Computed values

Mn₄Fe₃CoAl₄ intermetallic (I4mm, No. 107) by r2SCAN meta-GGA (remark: doubtful: the cell isn't fully relaxed; another spin order may be lower) → net moment 22.20 μB per formula unit